First-principles data

According to r2SCAN+U, orthorhombic PuCs$_{2}$O$_{3}$ in Cmc2$_{1}$, No. 36 has a unit cell volume (24 atoms) of 574.6 Å³. According to r2SCAN, trigonal Cu$_{2}$Pd$_{3}$Mg in P$\bar{3}$m1, No. 164 has a volume of the unit cell (Z = 1) of 83.04 Å³. At the HSE06 level, SbNO in Cc shows a unit cell volume (Z = 4) of 249.7 Å³ and a volume per atom of 20.81 Å³. At the r2SCAN+rVV10 level, tetragonal YLiTe$_{2}$ in I4$_{1}$/amd, No. 141 shows a volume of the unit cell (16 atoms) of 459.8 Å³. At the r2SCAN+SOC level, tetragonal Ag$_{5}$ScAs in P4/mmm, No. 123 shows a unit cell volume of 134.8 Å³ and a number of atoms in the cell of 7. According to Hartree-Fock, LiFeSn2O6 in R3 (remark: not the ground state) has a cell volume V (hexagonal axes, Z = 3) of 332.9 Å³. According to r2SCAN+U, trigonal UInTlCl$_{6}$ in P$\bar{3}$1c, No. 163 has a unit-cell volume of 637.9 Å³, a number of atoms in the cell of 18 and a volume per atom of 35.44 Å³. At the r2SCAN level, pyrargyrite (Ag$_{3}$SbS$_{3}$) in R3c, No. 161 shows a cell volume (hexagonal axes, 42 atoms) of 957.3 Å³ and a volume per atom of 22.79 Å³. At the r2SCAN level, Ti3Cu4Si4 in Immm shows a unit cell volume of 297.9 Å³ and a number of formula units Z of 2. At the PBEsol level, cubic Mo$_{4}$NbLu in F$\bar{4}$3m, No. 216 shows a cell volume V of 421.8 Å³, a number of atoms in the cell of 24 and a volume per atom of 17.58 Å³. According to r2SCAN, Cs2MgI4 in I4/mmm has a unit-cell volume (Z = 2) of 654.7 Å³. At the PBEsol+D3 level, trigonal AlKO$_{2}$ in P$\bar{3}$m1, No. 164 shows a volume of the conventional unit cell (4 atoms) of 44.23 Å³ and a volume per atom of 11.06 Å³.